First-principles data

At the HSE06 level, BaRuPtO$_6$ (P-31c) (remark: another spin order may be lower) shows a total magnetic moment per formula unit of 2.00 μB.
According to PBEsol, Fe2CoAg (Pmmm) (remark: another spin order may be lower) has a total spin moment of 7.01 μB per formula unit.
At the r2SCAN level, Hf4PtSi5 (P42/nmc) shows a total spin moment per formula unit of 0.00 μB.
At the HSE06 level, PbThTe$_3$ (Fddd) shows a total magnetic moment of 0.00 μB/formula unit.